Calculated properties

Compound, Symmetry, Theory, Result
AlAs2B2P, P3m1, GGA-PBEsol, cell volume V (Z = 1) 94.53 Å³
MoNb, Cmmm, LAK, unit cell volume (4 atoms) 70.51 Å³
H6Rb3Tc, Fm-3m, AM05, conventional cell volume 706.6 Å³; number of atoms in the cell 40
GeRh8, I4/mmm, GGA-PBEsol, unit cell volume (Z = 2) 244.9 Å³
Co3TaTi4, P4/mmm, GGA-PBEsol, unit cell volume 109.7 Å³; number of atoms in the cell 8
As2B5N3, Imm2, r²SCAN, unit cell volume 174.2 Å³; number of atoms in the cell 20
Zr3In2Zn, P4/mmm, r²SCAN, conventional cell volume 124.3 Å³; number of atoms in the cell 6; volume per atom 20.72 Å³
ordered Zn0.5Cd0.5Se0.25S0.5Te0.25, Cm, r²SCAN, unit cell volume 406.8 Å³; number of atoms in the cell 16; volume per atom 25.43 Å³
AgAuSb2Sn2, Pca2_1, GGA-PBEsol, volume of the conventional unit cell (Z = 4) 596.8 Å³
Al2CoMnPt2Ti2, P-4m2, r²SCAN, unit cell volume (8 atoms) 110.3 Å³
AlBaCu2S4, I-42m, PET-OMAD-S (machine-learned potential), unit cell volume 325.6 Å³; number of atoms in the cell 16; volume per atom 20.35 Å³
Ge2IrNi, Pmc2_1, GGA-PBEsol, volume of the conventional unit cell 114.3 Å³; number of formula units Z 2
Ag9Mg5, Pmma, r²SCAN, cell volume V (Z = 2) 496.7 Å³
Re8V, I4/mmm, HSE, unit cell volume 260.3 Å³; number of atoms in the cell 18
anatase (titanium(IV) oxide), -, r2SCAN+rVV10, unit cell volume 135.8 Å³; number of formula units Z 4
Ti3Ge2, P4/mbm, GGA-PBEsol, volume of the unit cell 156.3 Å³; number of atoms in the cell 10
B2 ruthenium monoaluminide, Pm-3m, GGA-PBE, conventional cell volume (Z = 1) 27.27 Å³
Ga2GeN4Zn, I-42m, PET-MAD-S 1.6+D3(BJ) (machine-learned potential), unit cell volume 179.7 Å³; number of atoms in the cell 16
Mg3Rh8Sn3Tl4, P4/mmm, r²SCAN, volume of the conventional unit cell (Z = 1) 316.8 Å³; volume per atom 17.60 Å³
Ba2Sc2Te5, Pnma, r²SCAN, conventional cell volume 1248 Å³; number of formula units Z 4
SrV2O6, Pnma, r²SCAN, unit-cell volume (36 atoms) 449.3 Å³; volume per atom 12.48 Å³
kesterite Cu2ZnGeS4, I-4, r²SCAN, unit cell volume (Z = 2) 296.5 Å³
Si4TaW, Cmmm, r²SCAN, volume of the conventional unit cell 167.2 Å³; number of formula units Z 2
Ru2TiW, Cmcm, HISS, unit cell volume 229.4 Å³; number of formula units Z 4; volume per atom 14.34 Å³